DFT results

a LuB2 contact to AlGaN2(000-1) was studied in r²SCAN with HSE06 band edges (remark: this method failed its lab check), where its hole injection barrier equals 4.32 eV.

Within r²SCAN+rVV10, KAuUSe3 [#63] is found to have an E above hull of 0.0 meV/atom, a cohesive energy of 4.37 eV atom⁻¹, a density ρ of 7.35 g/cm3 and a formation energy E_f calculated with spin–orbit coupling (SOC) of -1.219 eV atom⁻¹.